AlBaMg in I4/mmm | DFT-HSE06 | conventional cell volume (Z = 4) 385.4 Å³
H2SSeY2 in P-3m1 | DFT-HSE06 | conventional cell volume (6 atoms) 94.66 Å³ | volume per atom 15.78 Å³
CuF4Sr in I41/a | SevenNet-l3i5 (machine-learned potential) | conventional cell volume (24 atoms) 360.2 Å³ | volume per atom 15.01 Å³
HfNbTiZr in P4mm | DFT-r2SCAN | conventional cell volume (4 atoms) 81.28 Å³ | volume per atom 20.32 Å³